{"compound": "Ni2CoY", "space_group": "R-3m", "method": "DFT-r2SCAN", "unit-cell volume (hexagonal axes, 36 atoms) [Å³]": 516.6}
{"compound": "Zn4CuAg", "space_group": "C2/m", "method": "BEEF-vdW", "remark": "doubtful: it relaxed to a cell whose proportions differ from the given one's by over 8%", "unit cell volume [Å³]": 181.9, "number of formula units Z": 2}
{"compound": "CsHO", "space_group": "Cmc2_1", "method": "r2SCAN+D3(BJ)", "conventional cell volume [Å³]": 217.4, "number of atoms in the cell": 12}
{"compound": "Hf3Ru2Ir", "space_group": "P4/mmm", "method": "DFT-PBEsol", "volume of the unit cell [Å³]": 100.3, "number of atoms in the cell": 6}
{"compound": "Lu2Ho6N7", "space_group": "Fm-3m", "method": "DFT-r2SCAN", "unit cell volume (60 atoms) [Å³]": 904.2}
{"compound": "ZrAl2BaO6", "space_group": "C2/c", "method": "DFT-r2SCAN", "cell volume [Å³]": 1131, "number of atoms in the cell": 80}
{"compound": "Ir2AsP3", "space_group": "P21", "method": "r2SCAN+rVV10", "conventional cell volume [Å³]": 189.1, "number of formula units Z": 2}
{"compound": "ZnSrOTe", "space_group": "Cmcm", "method": "MACE-MPA-0 (machine-learned potential)", "unit-cell volume [Å³]": 427.3, "number of atoms in the cell": 16}
{"compound": "Ru2LaAsP", "space_group": "I4mm", "method": "PET-OMat-S (machine-learned potential)", "unit-cell volume (Z = 2) [Å³]": 184.8}
{"compound": "Mg3Ca4H14", "space_group": "P-62m", "method": "DFT-r2SCAN", "unit cell volume [Å³]": 228.9, "number of formula units Z": 1}
{"compound": "Y2W", "space_group": "I4/mmm", "method": "TM", "cell volume V [Å³]": 154.1, "number of atoms in the cell": 6}
{"compound": "RuCoP", "space_group": "P4/nmm", "method": "DFT-r2SCAN", "cell volume V (Z = 2) [Å³]": 75.72, "volume per atom [Å³]": 12.62}
{"compound": "Cd2Zn4STe5", "space_group": "Cm", "method": "DFT-HSE06", "cell volume (Z = 2) [Å³]": 704.0}
{"compound": "AlInSb2", "space_group": "Pmm2", "method": "DFT-PBEsol", "unit cell volume [Å³]": 382.2, "number of formula units Z": 3}
{"compound": "Sr4As2O", "space_group": "I4/mmm", "method": "DFT-PBEsol", "unit cell volume (14 atoms) [Å³]": 376.0}
{"compound": "zinc tin nitride", "space_group": "Pca2_1", "method": "DFT-r2SCAN", "conventional cell volume (Z = 4) [Å³]": 217.7}